{"compound": "LaRh5 intermetallic", "space_group": "Imma", "method": "r²SCAN", "reflectance at 450 nm [%]": 63, "reflectance at 550 nm [%]": 69, "reflectance at 633 nm [%]": 68, "reflectance at 650 nm [%]": 68}
{"compound": "Sc2RuGe (scandium ruthenium germanide)", "space_group": "P4/mmm", "method": "r²SCAN", "reflectance at 450 nm [%]": 49, "reflectance at 550 nm [%]": 54, "reflectance at 633 nm [%]": 57, "reflectance at 650 nm [%]": 57}
{"compound": "Y4RhAg3 intermetallic", "space_group": "P4/mmm", "method": "r²SCAN", "reflectance at 450 nm [%]": 37, "reflectance at 550 nm [%]": 40, "reflectance at 633 nm [%]": 49, "reflectance at 650 nm [%]": 52}
{"compound": "Sr2MgCu4Sn3 intermetallic", "space_group": "P-4m2", "method": "r²SCAN", "reflectance at 450 nm [%]": 46, "reflectance at 550 nm [%]": 52, "reflectance at 633 nm [%]": 57, "reflectance at 650 nm [%]": 58}